Task: estimate the r2SCAN+rVV10 result for Tl3MnAl2Te6 (C2/m).
Answer: electrons per atom (filled shells, Te 5s) 1.7, band centre from the Fermi level (filled shells, Te 5s) -11.15 eV, electrons per atom (filled shells, Te 5p) 4.4 and band centre from the Fermi level (filled shells, Te 5p) -2.63 eV

Q: What does GGA-PBEsol give for MgTiZn6 (P4/mmm)?
A: The resistivity at 300 K is 23 μΩ cm.

Task: estimate the r²SCAN result for CaY2Si2 (P4/mbm).
Answer: formation energy -0.7 eV per atom

Q: What does r2SCAN+rVV10 give for amorphous ZrO2-Nb2O5-GeO2-TeO2 (molar ratio 77.1:11.7:5.6:5.6) (remark: a learned potential made the glass)?
A: The density is 5.29 g/cm³.